Calculated properties

[r²SCAN+U] Cs2LiPuI5 (Cmc2_1): sizes of spin moments (with spin-orbit coupling, Pu) = 5.50 μB, net spin moment (with spin-orbit coupling) = 5.86 μB per formula unit
[r2SCAN] Hf2NbRh5 (Pbam): resistivity times mean free path along worst axis = 26.5 ×10⁻¹⁶ Ω m²
[r2SCAN] La5Ag (Cm): volume = 35.0 Å³ per atom
[r2SCAN] Ba2Ti3Ta4O18 (P2_1/c): calculated band gap = 3.40 eV
[r2SCAN] Ca3Rh2As2 (Pbcm): plasma frequency = 2.26 eV, rms Fermi velocity = 4.00 ×10⁵ m/s, resistivity times mean free path = 41.0 ×10⁻¹⁶ Ω m², lowest plasma frequency = 0.88 eV, highest plasma frequency = 3.36 eV, resistivity times mean free path along best axis = 19.8 ×10⁻¹⁶ Ω m²
[r2SCAN] CrPd9In2 (P4/mmm): field gradient Vzz (Cr) = 1.11 ×10²¹ V/m², field gradient's asymmetry (Cr) = 0.00, quadrupole coupling size (Cr) = 4.01 MHz, highest NQR line (Cr) = 2.01 MHz, field gradient Vzz (In) = 0.26 ×10²¹ V/m², field gradient's asymmetry (In) = 0.00
[r2SCAN] Ca2Cu6P5 (I4/mmm): plasma energy = 3.1 eV, root mean square Fermi speed = 0.55 ×10⁶ m/s, coupling weighted logarithmic mean phonon energy = 10 meV, coupling weighted root mean square phonon energy = 17 meV, lambda times mean square phonon energy = 150 meV², phonon energy below which half of lambda lies = 7.9 meV
[HSE06] Sr2HfO4 (P42/ncm): calculated band gap = 5.42 eV